Simulation summary

* Gd2Co5IrPt4 in Immm, No. 71: MACE-MPA-0 (machine-learned potential) formation energy -0.40 eV/atom
* NiSi in C2/m, No. 12: DFT (PBEsol) density of states N(E) averaged over approximately EF ± 0.2 eV 0.321 states/eV per atom, G_VRH 91.92 GPa, Hill-averaged Young's modulus 238.1 GPa, Poisson's ratio νH in the Hill approximation 0.295, longitudinal acoustic velocity (polycrystalline average) 7.203 km/s, polycrystalline transverse sound velocity 3.882 km/s; vs expt.: NiSi (Pnma): Young's modulus 132 GPa (average for polycrystalline thin film)